Calculated properties

CaFe4Sb12 in Im-3, no. 204 | DFT-r2SCAN | highest NQR line (Sb): 68.7 MHz